Computed values

Ta5Mn6Al in Immm
functional: r²SCAN
calculated density: 12.6 g/cc

orthorhombic TiNb5InSb in Pmm2
functional: r²SCAN
calculated density: 8.41 g/cc
cohesive energy of the solid: 5.44 eV per atom
electronic density of states at the Fermi level N(EF): 1.216 per eV per atom